First-principles data

compound; space group; theory; result
tetragonal PtRhNiMo; I-4m2; r2SCAN; "number of 4d electrons per molybdenum atom in filled states 5.1; molybdenum 4d band centre (filled states only, Fermi level at zero) -3.33 eV; number of 3d electrons per nickel atom in filled states 8.8; nickel 3d band centre (filled states only, Fermi level at zero) -1.72 eV; number of 4d electrons per rhodium atom in filled states 8.2; rhodium 4d band centre (filled states only, Fermi level at zero) -3.19 eV"
monoclinic C14H18N4; Pc; r2SCAN+rVV10; mass density 1.32 g/cm³